Computed values

Task: estimate the r2SCAN meta-GGA result for MgSiB<sub>4</sub> [P6/mmm].
Answer: conventional cell volume (Z = 1) 53.43 Å³

Q: What does DFT-LDA give for Al<sub>3</sub>Ru<sub>2</sub>Ni [P-3m1]?
A: The conventional cell volume is 74.38 Å³ and the number of formula units Z is 1.

Q: What does HSEsol give for Th2S3-type titanium(III) oxide [Pnma]?
A: The conventional cell volume is 173.4 Å³ and the number of atoms in the cell is 20.

Task: estimate the r2SCAN meta-GGA result for Co<sub>2</sub>FeLa [R-3m].
Answer: conventional cell volume (hexagonal axes) 220.8 Å³, number of formula units Z 3 and volume per atom 18.40 Å³

Q: What does PET-OMat-S (machine-learned potential) give for Al<sub>3</sub>InAsSb<sub>3</sub> [Cm]?
A: The conventional cell volume is 477.0 Å³ and the number of formula units Z is 2.

Task: estimate the r2SCAN meta-GGA result for elpasolite TmLiCs<sub>2</sub>Cl<sub>6</sub>.
Answer: conventional cell volume 1134 Å³, number of formula units Z 4 and volume per atom 28.36 Å³

Q: What does r2SCAN meta-GGA give for Zr<sub>6</sub>TiLa [P-6m2]?
A: The conventional cell volume (8 atoms) is 191.4 Å³.

Q: What does HSE06 hybrid DFT give for KCaSiS3 [C2/m]?
A: The conventional cell volume (Z = 4) is 628.1 Å³.